Simulation summary

compound, symmetry, system, method, remark, result, experiment
SrIn2As2O7, R32, -, r²SCAN, -, largest electrons' part of the Pockels coefficient 1.05 pm/V, -
BaTiN2, P4/nmm, -, r²SCAN, -, formation energy -1.52 eV per atom, -
layered perovskite Sr2Nb2O7(150), Cmc2_1, "SrO2-terminated, with Nb beneath, from the bulk band edges", HSE06, -, surface electron affinity 3.12 eV, -
Y4PdAu2Zn, R-3m, -, r²SCAN, -, density 8.483 g/cm³; mean distance to the nearest neighbour 3.039 Å; lattice constant a 5.034 Å; lattice constant c 24.65 Å; mean distance from the Au site to its 14 nearest neighbours 3.290 Å, -
MgCd2HgSe4, I-42m, (001)-plane biaxial strain: +2.4%, HSE06, -, lattice constant a 6.242 Å; lattice constant c 11.82 Å; density 5.521 g/cm³; mean distance to the nearest neighbour 2.626 Å; shortest distance from Cd to its first shell of neighbours 2.670 Å; longest distance from Cd to its first shell of neighbours 2.670 Å, -
Ti(PO4)F, C2/c, p-type transport, r2SCAN+SOC, -, Seebeck coefficient at 300 K (doping 1e+18 per cm³) 750 μV/K; Seebeck coefficient at 300 K (doping 1e+19 per cm³) 552 μV/K; Seebeck coefficient at 300 K (doping 1e+20 per cm³) 355 μV/K; Seebeck coefficient at 300 K (doping 1e+21 per cm³) 171 μV/K, -
SrMg(100) on a Ni2B(110) substrate, -, -, r2SCAN+rVV10, -, work of separation 3.11 J/m²; shortest distance across 2.42 Å; contact potential -1.35 eV, -
TaIr3(110) on a BAs(110) substrate, -, -, r2SCAN+rVV10, -, shortest distance across 2.04 Å; interface dipole -0.38 eV, -
LaNi2As2, I4/mmm, -, r²SCAN, -, lowest optical phonon at the zone centre (negative if imaginary) 14.24 cm⁻¹, -
KTlBe2F8, C2/m, -, r²SCAN, -, distance to the next valence band 0.02 eV, -
Fe2CuAl2, I4/mmm, "j: 0.6, double counting: fixed, bands: pbesol, kelvin: 600", PBEsol+DMFT at 600 K with J = 0.6 eV and a fixed double counting, -, "magnetic ions' share of the states at the poorer edge of the gap by DMFT, taken as 0 if there is no gap or a wide band sets it 0.00 %", -
CuNi2SbO6, P1, -, r2SCAN+U, -, Curie Weiss temperature 217 K, -
SiSeS, P2_1/c, -, r2SCAN and r2SCAN+rVV10, -, electronic permittivity 4.75; ionic permittivity 1.30; refractive index 2.18; birefringence 0.350; reflectance below the gap 0.138; electronic polarisability 9.95 Å³ per formula unit, -
Ba2SbBr, P4/mmm, -, MACE-MPA-0 (machine-learned potential), -, lowest optical phonon at the zone centre (negative if imaginary) 40.39 cm⁻¹, -
KAg2GeF8, P-1, -, HSE06, -, calculated least direct gap 1.39 eV, -
ErBi, Fm-3m, -, r2SCAN+rVV10, -, density 10.40 g/cm³; energy above competing phases -306 meV/atom; states at Fermi level 0.12 per eV per atom, -
TaCrFe4, P-3m1, cell parameters taken from TaMoFe4, GGA-PBEsol, doubtful, density of states within about 0.4 eV of the Fermi level 1.385 states/eV per atom; spin polarisation near the Fermi level -1.95 %; largest spin moment on one atom 1.458 μB, -
Zr4ZnInC2(11-20), P-6m2, thickness t = 8.3 Å, GGA-PBEsol, -, work function 3.10 eV, -
TiRh5Ga4, P4/mmm, -, r²SCAN, -, resistivity times mean free path along worst axis 22.7 ×10⁻¹⁶ Ω m², -
Sb2OSeS, P1, -, GGA-PBEsol, -, lowest optical phonon at the zone centre (negative if imaginary) 29.52 cm⁻¹, -
Mg6PtAg, R-3m, -, r²SCAN, -, states at Fermi level with spin-orbit coupling 0.28 per eV per atom, -
Na2UTeO7, Ama2, -, r²SCAN, -, elastic constant (C44) 64.8 GPa; elastic constant (C55) 40.1 GPa; elastic constant (C66) 53.7 GPa, -
C13H13ClCuN2O2, P-1, -, r2SCAN+rVV10, -, energy above hull 229 meV/atom; cohesive energy 4.90 eV/atom; density 1.80 g/cm³, -
RuN3O3Cl, P6_3mc, -, r2SCAN+D3(BJ), -, hole mass (harmonic mean over directions) 2.105 m_e, -
NbPdS3, Pmma, -, r2SCAN+rVV10, -, density 5.09 g/cm³; energy above competing phases 38 meV/atom; cohesive energy 4.98 eV/atom; states at Fermi level 0.28 per eV per atom, -
MnFe6Al3, P2_1/m, -, r²SCAN, -, shear modulus 66.8 GPa; Young's modulus 171 GPa; Poisson ratio 0.28; density 6.24 g/cm³; hydrostatic bulk modulus 130 GPa; universal anisotropy index 5.1, -
zinc-blende AlSb, -, N_Sb, r2SCAN+rVV10 with HSE06 band edges, -, zero phonon line (hole capture at charge -1) 1.24 eV; relaxation energy (hole capture at charge -1) 0.09 eV; emission peak if radiative (hole capture at charge -1) 1.15 eV; emission width at 300 K (hole capture at charge -1) 0.16 eV, -
Fe15Ge(111), Cmmm, "Fe7Ge-terminated, with 8 Fe beneath", r²SCAN, -, work function 4.72 eV, -
Ir2NiSi, I4/mcm, -, HSE06, -, sizes of the largest moments within atomic spheres (Ni) 0.77 μB; sizes of the largest moments within atomic spheres (Ir) 0.14 μB, -
HgInAsSe, R3m, -, r2SCAN+rVV10, "may be too low, without LO-TO splitting", highest phonon frequency 235 cm-1, -
Rh(111) on C(001) (diamond structure), -, -, r2SCAN+rVV10, this method failed its lab check, work of separation 4.01 J/m²; work of adhesion (at most twice the metal's surface energy) 4.01 J/m²; contact angle 60 degrees, "Rh on C (graphite): work of adhesion = 3.185 J/m² (2273 K, liquid metal, carbon-free melt, non-equilibrium contact)"
Mg6Pt2Ag, P-3m1, -, SCAN+rVV10, -, calculated band gap 0.00 eV, -